Computed values

tetragonal LaV2Si2C in P4/mmm was studied in r2SCAN meta-GGA, where its unit-cell volume (Z = 1) equals 92.71 Å³.